Q: What does LDA give for BaMn$_3$O$_4$ (barium manganese oxide) in Cmmm, No. 65 (remark: another spin order may be lower)?
A: The magnetic moment is 11.06 μB per formula unit.

Q: What does r²SCAN give for intermetallic SrLa$_3$In$_2$ in Pmm2, No. 25?
A: The magnetic moment per formula unit is 1.00 μB.

Q: What does r²SCAN give for Mg$_5$B$_2$ (magnesium boride) in C2/c, No. 15?
A: The M$_{tot}$ is 0.00 μB per formula unit.

Q: What does r²SCAN give for intermetallic CaPd$_2$Cd in Cmcm, No. 63?
A: The total magnetic moment per formula unit is 0.00 μB.

Task: estimate the r²SCAN result for LaSm$_2$Nb$_3$O$_{12}$ (lanthanum samarium niobium oxide) in I4$_1$/amd, No. 141 (remark: 4f moments left out).
Answer: magnetic moment 0.00 μB per formula unit

Task: estimate the PBEsol+SOC result for SrMnGe (strontium manganese germanide) in P4/nmm, No. 129 (remark: other calculations of this phase find no net moment).
Answer: magnetic moment 2.20 μB per formula unit

Task: estimate the r²SCAN result for KSr$_2$TaO$_5$ (potassium strontium tantalum oxide) in Immm, No. 71.
Answer: magnetic moment 0.00 μB per formula unit

Q: What does PBE0 give for SrAl$_2$ThO$_6$ (strontium aluminum thorium oxide) in Cmcm, No. 63?
A: The total magnetic moment per formula unit is 0.00 μB.